Simulation summary

formula; method; conventional cell volume (hexagonal axes, 12 atoms) [Å³]
rhombohedral indium monoselenide; PET-OMAD-S+D3(BJ) (machine-learned potential); 327.7